Calculated properties

Crystal  Space group  Case  Method  Result
BaHfW2O6  Amm2  -  G0W0 with spin-orbit coupling  theoretical band gap 2.1 eV
Mg₄Zn₃CdSe₈  C2  +1.5% strain applied along the [001] axis  HSE  lattice constant a 8.317 Å; lattice constant b 11.62 Å; lattice constant c 8.445 Å; density 4.221 g/cm³; mean distance to the nearest neighbour 2.511 Å; shortest distance from Se to its first shell of neighbours 2.466 Å
V2FeCoIr2Al2  P-4m2  -  r²SCAN  permittivity at 633 nm (ε1) 11; permittivity at 633 nm (ε2) 20
(NH₄)₂V₃O₈  P4bm  -  r2SCAN+U+rVV10  other spins edge below the valence band top 2.12 eV; other spins edge above the conduction band bottom 0.04 eV